Computed values

r2SCAN gives the ordered In0.5Ga1.5O3(010) surface [#2] (top layer O, then InGaO3) an outer atoms move out from slab middle (O) of -0.08 Å.

r2SCAN gives the ZrHf2N4(011) surface [#63] (top layer N, then N, Hf, N, Zr and Hf) an outer atoms move out from slab middle (N) of -1.88 Å.